Computed values

Q: What does DFT-PBEsol give for trigonal KMgIrCl6 (P312) (in the RbMgIrCl6 lattice)?
A: The calculated Eg^dir is 2.236 eV.

Q: What does MACE-MPA-0 (machine-learned potential) give for rhombohedral CaIn2SnO6 (R3) ((10-10) in-plane biaxial strain of +1.5%)?
A: The cell volume per atom is 13.7 Å³/atom.

Task: estimate the DFT-r2SCAN result for hexagonal Si2CGe (P63mc) ((0001) plane strained biaxially by -2.25%, remaining dimensions unchanged).
Answer: ρ(300 K) 40.5 μΩ·cm

Q: What does HSE06 + SOC give for a Ge/SiGe (Ge content 28.125%) heterostructure grown on Si(001)?
A: The conduction band offset Ec(second layer) − Ec(first layer) is -0.306 eV, the valence band offset Ev(first layer) − Ev(second layer) is 0.766 eV, the calculated bandgap of the first layer is 0.455 eV and the calculated bandgap of the second layer is 0.915 eV.

Q: What does DFT-r2SCAN give for Mn5S8 (F-43m)?
A: The formation energy from the elements is -0.85 eV per atom.

Task: estimate the DFT-r2SCAN result for CsRbAuP (P21/m) (remark: doubtful).
Answer: εs 13.0

Q: What does r2SCAN+rVV10 give for monoclinic CsCuIrBr6 (C2)?
A: The DOS effective mass md* of the conduction band is 5.4 m0, the effective density of states for electrons at room temperature is 3.2e+20 per cm³, the energy difference from the first conduction band to the next with the same spin is 1.85 eV, the energy of the opposite-spin conduction band minimum above the CBM is 1.88 eV, the hole mass is 8.7 m0 and the hole DOS effective mass is 8.6 m0.

Task: estimate the DFT-PBEsol result for tetragonal K2HgSnSe4 (I-42m) (pressurized to 1 GPa).
Answer: min. optical phonon freq. at Γ (imag. as negative) 36.83 1/cm, mean electronic dielectric constant ε∞ 7.179, orientationally averaged refractive index in the long-wavelength limit 2.679 and ne − no 0.550

Q: What does DFT-HSE06 give for triclinic Sr2LaWO6 (P-1)?
A: The calculated band gap Eg is 0.54 eV.

Task: estimate the DFT-r2SCAN result for orthorhombic Sc2TiIr3 (Cmmm).
Answer: Ti–Ir nearest-neighbor distance 2.63 Å and Sc–Ir nearest-neighbor distance 2.76 Å

Q: What does DFT-r2SCAN give for tetragonal Pd2Pt6Ga (P42/mnm)?
A: The cell volume per atom is 15.0 Å³/atom.

Q: What does r2SCAN + SOC give for orthorhombic CrSeI (Cmcm)?
A: The magnetization due to electron spin is 0.40 T.

Q: What does DFT-r2SCAN give for tetragonal Ta4NiP (P4/mcc)?
A: The unscreened Drude ħω_p is 3.18 eV, the unscreened plasma energy (minimum over polarisation directions) is 2.64 eV, the first (lowest) plasmon energy is 21.09 eV, the αs (opaque sample) is 41 %, the luminous transmittance T_lum for a 10 nm thin film is 16 % and the hyperbolic bandwidth is 0.00 eV.

Q: What does DFT-r2SCAN give for orthorhombic Y6Pd5Au (Immm)?
A: The K0 is 97 GPa.

Task: estimate the DFT-r2SCAN result for orthorhombic LaCu5Zn7 (Imm2).
Answer: nearest-neighbour Cu–Cu distance 2.43 Å, Cu–Zn nearest-neighbor distance 2.51 Å, nearest-neighbour Zn–Zn distance 2.61 Å and La–Zn nearest-neighbor distance 3.06 Å

Task: estimate the r2SCAN+rVV10 shifted to the HSE06 gap result for rhombohedral ordered Hg0.5Cd0.5Br (R-3m).
Answer: calculated absorption onset relative to the band gap 0.93 eV, absorption threshold for vertical transitions at α = 10 μm⁻¹ 3.41 eV, direct absorption coefficient at 589 nm 0.00 per μm and ideal solar cell efficiency for a 0.5 μm thick absorber with direct absorption only 2.8 %